{"formula": "Pb5InY2", "sg": "I4/mmm, #139", "xc": "r²SCAN+SOC", "unit cell volume (16 atoms) [Å³]": 446.8, "volume per atom [Å³]": 27.93}
{"formula": "Cd2Au", "sg": "I4/mcm", "xc": "MACE-MPA-0 (machine-learned potential)", "unit cell volume (Z = 4) [Å³]": 260.4}
{"formula": "AuNiZr2", "sg": "Pmc21, #26", "xc": "DFT-HSE06", "unit cell volume (Z = 2) [Å³]": 147.8}
{"formula": "AlIn3Sb4", "sg": "I-42m, #121", "xc": "PET-OMAD-S (machine-learned potential)", "cell volume [Å³]": 529.1, "number of formula units Z": 2}
{"formula": "SnCo2Ge", "sg": "P21/c, #14", "xc": "DFT-PBEsol", "unit-cell volume [Å³]": 229.4, "number of formula units Z": 4}
{"formula": "Pt2Hf2S3Se5", "sg": "Pm, #6", "xc": "rev-vdW-DF2", "unit cell volume [Å³]": 265.2, "number of formula units Z": 1}
{"formula": "Hf2SrRaO6", "sg": "Imm2, #44", "xc": "DFT-r2SCAN", "unit cell volume (20 atoms) [Å³]": 288.6}
{"formula": "Ni2Co5Si2Ge2", "sg": "P3m1, #156", "xc": "PET-OMat-S (machine-learned potential)", "volume of the unit cell (Z = 1) [Å³]": 129.5}
{"formula": "GaBa3O", "sg": "Pm-3m, #221", "xc": "DFT-HSE06", "cell volume V (5 atoms) [Å³]": 160.4}
{"formula": "potassium trifluorostannate(II) (KSnF3)", "sg": "Pm-3m, #221", "xc": "PET-OMat-S (machine-learned potential)", "cell volume (Z = 1) [Å³]": 105.6}
{"formula": "In6ZrLa", "sg": "P4/mmm, #123", "xc": "DFT-r2SCAN", "volume of the conventional unit cell (Z = 1) [Å³]": 197.0}
{"formula": "Zn5MgS6", "sg": "P3m1, #156", "xc": "PBEsol+U", "cell volume [Å³]": 228.0, "number of formula units Z": 1}
{"formula": "SnCdAg2Se2S2", "sg": "C2, #5", "xc": "HSE06+D3", "cell volume [Å³]": 402.6, "number of atoms in the cell": 16}
{"formula": "PbSi4C3Ge2", "sg": "R3m, #160", "xc": "GFN1-xTB (tight binding)", "volume of the conventional unit cell (hexagonal axes) [Å³]": 483.7, "number of formula units Z": 3}
{"formula": "VHfO4", "sg": "I-4m2, #119", "xc": "DFT (LDA)", "conventional cell volume [Å³]": 142.8, "number of atoms in the cell": 12}
{"formula": "ordered Sr3In0.5Ga0.5", "sg": "I4/mmm, #139", "xc": "DFT-r2SCAN", "volume of the unit cell [Å³]": 695.2, "number of atoms in the cell": 16}
{"formula": "Ag2AlAsS4", "sg": "P1", "xc": "DFT-PBEsol", "unit cell volume [Å³]": 167.2, "number of atoms in the cell": 8}
{"formula": "Hf3O3N2", "sg": "Cmcm, #63", "xc": "r²SCAN+rVV10", "volume of the unit cell [Å³]": 443.2, "number of formula units Z": 4, "volume per atom [Å³]": 13.85}
{"formula": "YNiIn2", "sg": "Cmcm", "xc": "DFT-r2SCAN", "cell volume V [Å³]": 329.4, "number of formula units Z": 4, "volume per atom [Å³]": 20.59}
{"formula": "(C3H4N2)(C2N2S4)", "sg": "P1", "xc": "r²SCAN+D3", "unit cell volume [Å³]": 259.2, "number of atoms in the cell": 17}
{"formula": "KO3Br", "sg": "R3m, #160", "xc": "DFT-r2SCAN", "volume of the unit cell (hexagonal axes, Z = 3) [Å³]": 253.7}
{"formula": "Nb2Ta2CN3", "sg": "Cm, #8", "xc": "DFT-r2SCAN", "unit-cell volume [Å³]": 172.1, "number of formula units Z": 2, "volume per atom [Å³]": 10.75}
{"formula": "TiNbCu2", "sg": "Pmmm", "xc": "DFT-PBEsol", "cell volume (Z = 1) [Å³]": 56.21, "volume per atom [Å³]": 14.05}
{"formula": "gallium(III) antimonide (GaSb)", "sg": "Immm, #71", "xc": "DFT (LDA)", "unit-cell volume (Z = 2) [Å³]": 88.30}
{"formula": "α-lead(II) orthovanadate", "xc": "DFT-PBEsol", "unit cell volume (26 atoms) [Å³]": 386.6}
{"formula": "ScInC3N6", "sg": "R3c", "xc": "MACE-MPA-0 (machine-learned potential)", "unit cell volume (hexagonal axes) [Å³]": 938.8, "number of formula units Z": 6}
{"formula": "PbSnSi4CGe5", "sg": "R3, #146", "xc": "DFT-PBEsol", "unit cell volume (hexagonal axes) [Å³]": 765.6, "number of atoms in the cell": 36}
{"formula": "SnY3Mg2", "sg": "P-3m1, #164", "xc": "DFT-PBEsol", "unit cell volume [Å³]": 154.6, "number of formula units Z": 1, "volume per atom [Å³]": 25.77}
{"formula": "antiperovskite AlLu3C", "sg": "Pm-3m, #221", "xc": "DFT-r2SCAN", "conventional cell volume (5 atoms) [Å³]": 104.9}
{"formula": "WCoP", "sg": "Pnma, #62", "xc": "DFT-PBE", "unit cell volume [Å³]": 146.6, "number of formula units Z": 4, "volume per atom [Å³]": 12.22}
{"formula": "ordered PtHg0.25Zn0.75", "sg": "P4/nmm, #129", "xc": "DFT-r2SCAN", "conventional cell volume (16 atoms) [Å³]": 244.2}
{"formula": "InPtCa2N", "sg": "P4/mmm, #123", "xc": "DFT-r2SCAN", "volume of the conventional unit cell [Å³]": 100.9, "number of atoms in the cell": 5}